{"compound": "vanadium iridium boride (V2IrB2)", "space_group": "Pnnm", "system": "(110) surface plane", "method": "PBEsol", "vacuum work function [eV]": 4.50}
{"compound": "Mn6Fe7", "space_group": "R-3m", "system": "(10-11) surface", "method": "r2SCAN", "vacuum work function [eV]": 4.01}
{"compound": "Cr5Al intermetallic", "space_group": "P4/mmm", "system": "(101) surface plane, 10.9 Å film", "method": "BLYP", "remark": "doubtful", "vacuum work function [eV]": 3.13}
{"compound": "scandium cobalt carbide (Sc3CoC4)", "space_group": "Immm", "system": "(100) surface plane", "method": "r2SCAN", "vacuum work function [eV]": 3.67}